Calculated properties

In2Ga2As3Sb (P3m1) was studied in DFT (PBEsol), where its unit cell volume equals 215.2 Å³, its number of formula units Z equals 1 and its volume per atom equals 26.90 Å³.
ScZr4TiGe4 (P4/m) was studied in HISS+SOC, where its cell volume (Z = 1) equals 187.2 Å³.
silver tetrafluoroborate (Cmcm) was studied in HSE06 hybrid DFT, where its volume of the unit cell (Z = 4) equals 344.4 Å³.
Within r2SCAN+rVV10, BaTaO3 (Pm-3m) is found to have a unit-cell volume of 67.95 Å³, a number of formula units Z of 1 and a volume per atom of 13.59 Å³.